Simulation summary

At the HSE06 hybrid DFT level, La2Al2SiGeO10 in C2 (remark: doubtful: the cell and its end members may not have kept one structure) shows an E_mix (ref. LaAlGeO5 and LaAlSiO5, both C2/c) of 2.854 meV per atom.